r²SCAN+U gives orthorhombic TlPuWO6 (Imma) an energy above the convex hull of 144 meV atom⁻¹ and a ρ_calc of 7.91 g/cm^3.
r²SCAN+rVV10 predicts that triclinic C4H8CuO6 (P-1) has an energy above the convex hull of 92 meV atom⁻¹, an atomisation energy per atom of 4.52 eV/atom and a ρ_calc of 2.04 g/cm^3.